First-principles data

At the r2SCAN level, LiSiSe2 [P-1, no. 2] shows a minimum silicon–selenium bond distance d_min of 2.21 Å and a minimum lithium–selenium bond distance d_min of 2.72 Å. According to r2SCAN, FeNi8Ge2 [Immm] has a minimum nickel–germanium bond distance d_min of 2.37 Å and a minimum iron–nickel bond distance d_min of 2.44 Å.